We ran HISS on the ordered Mg0.4Cd0.6S0.2Te0.8 (11-20) surface (R3m) (8.9 Å thick) and found that its computed smallest direct gap is 2.898 eV.
When CsRbSn2O3 (R-3m) (at 3 GPa) is calculated with DD-r2SCANH, the computed smallest direct gap is 2.112 eV.
We ran DFT (LDA) on KSnSb (P3m1) (same cell size and shape as RbSnSb) and found that its computed smallest direct gap is 0.420 eV.
When O (C2/m) (under 6 GPa pressure) is calculated with HSE06+D3(BJ), the computed smallest direct gap is 1.747 eV.
When RbSnP (R3m) (same cell size and shape as KSnP) is calculated with DD-RSH-CAM, the computed smallest direct gap is 1.375 eV.
When ordered Hf0.25Zr0.75O2 (C222) (same cell size and shape as HfTi3O8) is calculated with PBEsol+U, the computed smallest direct gap is 4.173 eV.
When the (110) surface of HfTe4 (P4/mcc) (9.2 Å film) is calculated with DFT-HSE06, the computed smallest direct gap is 0.699 eV.
When SrSnSe2 (R-3m) is calculated with DFT-HSE06, the computed smallest direct gap is 1.589 eV.
When alpha-SeO2 (shear strain of +2.25% between the [110] and [001] directions) is calculated with HISS, the computed smallest direct gap is 6.119 eV.
We ran r2SCANh on K2ScTlI6 (R3) and found that its computed smallest direct gap is 3.304 eV.
We ran DFT-HSE06 on Ba4CuAuAs2 (P4/mmm) and found that its computed smallest direct gap is 1.104 eV and its hole mass (harmonic mean over directions) is 0.198 m_e.
When C10H22Cl4Se2Sn (C2/c) (under 2 GPa pressure) is calculated with r2SCANh, the computed smallest direct gap is 3.985 eV.
When gamma-Sn3N4 is calculated with evGW@r2SCAN, the computed smallest direct gap is 1.487 eV. Experimentally, it has a band gap of 1.55 eV (γ, spinel).
When cyclohexasulfur (S) (under biaxial strain of +0.75% in the (0001) plane) is calculated with DFT (LDA), the computed smallest direct gap is 1.765 eV.
When C2H8ZnN2O4Te2 (P21/c) (under 8 GPa pressure) is calculated with revM11, the computed smallest direct gap is 8.293 eV.
When ordered Cd0.75Zn0.25S0.5Se0.5 (R3m) is calculated with HISS, the computed smallest direct gap is 2.202 eV.